CeReB4 [Pbam] by r²SCAN => distance to the convex hull 0.0 meV/atom, cohesive energy 6.66 eV atom⁻¹, electronic DOS g(E$_{F}$) 0.32 per eV per atom, unrenormalised electronic heat capacity coefficient 4.56 mJ/(mol K²), mass per unit volume 9.58 g cm⁻³, formation enthalpy with spin-orbit coupling -0.603 eV atom⁻¹
orthorhombic Cu$_{3}$MnO$_{6}$ [#65] by r2SCAN+U => distance to the convex hull 80 meV/atom, electronic DOS g(E$_{F}$) 0.17 per eV per atom, unrenormalised electronic heat capacity coefficient 3.9 mJ/(mol K²), mass per unit volume 5.74 g cm⁻³
rhombohedral Sc$_{3}$NbNi$_{8}$ [#160] by r²SCAN => distance to the convex hull 46 meV/atom, cohesive energy 5.03 eV atom⁻¹, electronic DOS g(E$_{F}$) 0.83 per eV per atom, unrenormalised electronic heat capacity coefficient 23.4 mJ/(mol K²), mass per unit volume 7.31 g cm⁻³
Ce4UN5 [I4/mmm] by r²SCAN => distance to the convex hull 34 meV/atom, cohesive energy 6.18 eV atom⁻¹, electronic DOS g(E$_{F}$) 0.81 per eV per atom, unrenormalised electronic heat capacity coefficient 19.1 mJ/(mol K²), mass per unit volume 9.02 g cm⁻³, formation enthalpy with spin-orbit coupling -1.666 eV atom⁻¹
Ba2AuZnSn2 [No. 187] by r²SCAN => distance to the convex hull 11 meV/atom, cohesive energy 3.29 eV atom⁻¹, electronic DOS g(E$_{F}$) 0.53 per eV per atom, unrenormalised electronic heat capacity coefficient 7.56 mJ/(mol K²), mass per unit volume 6.68 g cm⁻³, formation enthalpy with spin-orbit coupling -0.717 eV atom⁻¹
Hf2TiBi2 [Cmc21] by r²SCAN => distance to the convex hull 77 meV/atom, cohesive energy 4.56 eV atom⁻¹, electronic DOS g(E$_{F}$) 0.65 per eV per atom, unrenormalised electronic heat capacity coefficient 7.70 mJ/(mol K²), mass per unit volume 12.07 g cm⁻³, formation enthalpy with spin-orbit coupling -0.131 eV atom⁻¹
tetragonal Ba$_{2}$MgZn$_{4}$Ge$_{3}$ [#115] by r²SCAN => distance to the convex hull 62 meV/atom, cohesive energy 2.73 eV atom⁻¹, electronic DOS g(E$_{F}$) 0.28 per eV per atom, unrenormalised electronic heat capacity coefficient 6.6 mJ/(mol K²), mass per unit volume 5.82 g cm⁻³
tetragonal Sr$_{2}$Pd$_{4}$ZnGa$_{3}$ [#115] by r²SCAN => distance to the convex hull 8 meV/atom, cohesive energy 3.72 eV atom⁻¹, electronic DOS g(E$_{F}$) 0.45 per eV per atom, unrenormalised electronic heat capacity coefficient 10.5 mJ/(mol K²), mass per unit volume 7.32 g cm⁻³
orthorhombic La$_{2}$IrPd [#38] by r²SCAN => distance to the convex hull 23 meV/atom, cohesive energy 5.60 eV atom⁻¹, electronic DOS g(E$_{F}$) 0.53 per eV per atom, unrenormalised electronic heat capacity coefficient 5.04 mJ/(mol K²), mass per unit volume 9.73 g cm⁻³, formation enthalpy with spin-orbit coupling -0.808 eV atom⁻¹
orthorhombic Mg$_{5}$Au [#65] by r²SCAN => distance to the convex hull 78 meV/atom, cohesive energy 2.21 eV atom⁻¹, electronic DOS g(E$_{F}$) 0.30 per eV per atom, unrenormalised electronic heat capacity coefficient 4.20 mJ/(mol K²), mass per unit volume 4.39 g cm⁻³, formation enthalpy with spin-orbit coupling -0.219 eV atom⁻¹
BaScIn2 [P4/mmm] by r²SCAN => distance to the convex hull 62 meV/atom, cohesive energy 3.22 eV atom⁻¹, electronic DOS g(E$_{F}$) 0.74 per eV per atom, unrenormalised electronic heat capacity coefficient 6.96 mJ/(mol K²), mass per unit volume 5.83 g cm⁻³
RbTeCl6 [No. 166] by r2SCAN+rVV10 => distance to the convex hull 38 meV/atom, cohesive energy 2.52 eV atom⁻¹, electronic DOS g(E$_{F}$) 0.37 per eV per atom, unrenormalised electronic heat capacity coefficient 6.96 mJ/(mol K²), mass per unit volume 3.08 g cm⁻³, formation enthalpy with spin-orbit coupling -1.108 eV atom⁻¹
hexagonal ScHfPt$_{4}$In$_{2}$ [#187] by r²SCAN => distance to the convex hull 50 meV/atom, cohesive energy 5.70 eV atom⁻¹, electronic DOS g(E$_{F}$) 0.55 per eV per atom, unrenormalised electronic heat capacity coefficient 10.40 mJ/(mol K²), mass per unit volume 13.77 g cm⁻³, formation enthalpy with spin-orbit coupling -0.936 eV atom⁻¹
orthorhombic Pu$_{2}$F$_{5}$ [#72] by r2SCAN+U => distance to the convex hull 16 meV/atom, electronic DOS g(E$_{F}$) 1.27 per eV per atom, unrenormalised electronic heat capacity coefficient 20.93 mJ/(mol K²), mass per unit volume 10.07 g cm⁻³, DOS at the Fermi level (SOC included) 1.25 per eV per atom
orthorhombic MgTi$_{3}$Zn$_{4}$ [#47] by r²SCAN => distance to the convex hull 53 meV/atom, cohesive energy 2.89 eV atom⁻¹, electronic DOS g(E$_{F}$) 0.37 per eV per atom, unrenormalised electronic heat capacity coefficient 7.04 mJ/(mol K²), mass per unit volume 5.70 g cm⁻³
monoclinic CrV$_{2}$Te$_{2}$Se$_{4}$ [#7] by r2SCAN+rVV10 => distance to the convex hull 174 meV/atom, cohesive energy 3.87 eV atom⁻¹, electronic DOS g(E$_{F}$) 0.23 per eV per atom, unrenormalised electronic heat capacity coefficient 4.77 mJ/(mol K²), mass per unit volume 6.03 g cm⁻³, formation enthalpy with spin-orbit coupling -0.597 eV atom⁻¹